Calculated properties

Within DFT-r2SCAN, In3AlAs4 (space group Amm2) is found to have a volume of 27.0 Å³ per atom. monoclinic Bi2InS4F (space group C2/m) was studied in r²SCAN+rVV10, where its energy above hull equals 65 meV/atom, its cohesive energy equals 3.48 eV/atom, its density equals 6.60 g/cm³ and its formation energy with spin-orbit coupling equals -0.778 eV/atom. rhombohedral Sc2TeS (space group R-3m) (using the Y2TeS cell parameters) was studied in DFT-PBEsol, where its density of states within about 0.2 eV of the Fermi level equals 0.534 states/eV per atom and its mean Fermi velocity equals 2.375 10⁵ m/s. CuCrO2 (space group P63/mmc) (at 300 K) was studied in r²SCAN+U, where its frequency below which heat is carried in 100 nm grains (50%) equals 168 cm-1 and its frequency below which heat is carried in 100 nm grains (90%) equals 301 cm-1. LaMnGe2 (space group P21/m) was studied in DFT-r2SCAN, where its formation energy equals -0.63 eV per atom. Within DFT-PBEsol, orthorhombic V6Mo3TiCr2 (space group Immm) is found to have a density of states within about 0.4 eV of the Fermi level of 1.146 states/eV per atom, a shear modulus (Hill average) of 50.37 GPa, a Young's modulus (Hill average) of 140.4 GPa, a highest zone-centre vibration of the computed cell of 311.0 cm⁻¹, an energy of mixing from V2MoCr and V2MoTi in the Fm-3m structure of 6.063 meV/atom and a Poisson's ratio (Hill average) of 0.393. Within r²SCAN+rVV10, PrPt2 (110) with a TaRu (101) overlayer is found to have a work of separation of 3.86 J/m², a shortest distance across of 2.47 Å and a contact potential of 0.999 eV. The point defect Si_Ga in tetragonal OsGa3 (space group P4_2/mnm) (Wyckoff 8j, x = 0.35, y = 0.35, z = 0.27) was studied in r²SCAN with HSE06 band edges, where its transition level above valence band (+1/0) equals 1.14 eV and its transition level below conduction band (+1/0) equals 0.01 eV. tetragonal La2Rh2Cd (space group P4/mbm) was studied in DFT-r2SCAN, where its interband ε2 (0.5 eV) equals 80, its interband ε2 (0.75 eV) equals 44, its interband ε2 (1 eV) equals 33, its interband ε2 (1.25 eV) equals 33, its interband ε2 (1.5 eV) equals 31 and its interband ε2 (2 eV) equals 23. cubic Ag2ReCl6 (space group Fm-3m) was studied in DFT-PBEsol, where its formation energy equals -0.33 eV per atom. Within DFT-r2SCAN, the point defect Ti_Sc in tetragonal Sc4MoAl3 (space group I4/mmm) (25% Ti-doped) is found to have a lattice constant a of 4.670 Å, a lattice constant c of 13.36 Å, a mean distance from the doped site to its 14 nearest neighbours of 3.025 Å and a change in volume per atom of -4.578 %. tetragonal CaCdSi2O6 (space group P4/mmm) ((2+2) SL) was studied in DFT-PBEsol, where its volume equals 9.1 Å³ per atom. Within DFT-r2SCAN, tetragonal Ho2Cu2In (space group P4/mbm) is found to have a rms displacement along one axis at 0 K (Ho) of 0.036 Å, a rms displacement along one axis at 0 K (Cu) of 0.047 Å and a rms displacement along one axis at 0 K (In) of 0.042 Å. Cr4PtRh11 (space group I4/mmm) was studied in DFT-PBEsol, where its density of states within about 0.4 eV of the Fermi level equals 0.970 states/eV per atom, its spin polarisation near the Fermi level equals 36.47 % and its largest spin moment on one atom equals 1.791 μB. Within DFT-HSE06, the point defect W_Hf in monoclinic HfO2 (remark: some electrons of W_Hf(-3) may be the host's own) is found to have a transition level above valence band (-1/-3) of 5.53 eV and a transition level below conduction band (-1/-3) of 0.15 eV. monoclinic AgVNO5 (space group C2/m) was studied in r²SCAN+U+rVV10, where its net magnetic moment equals 0.00 μB per atom.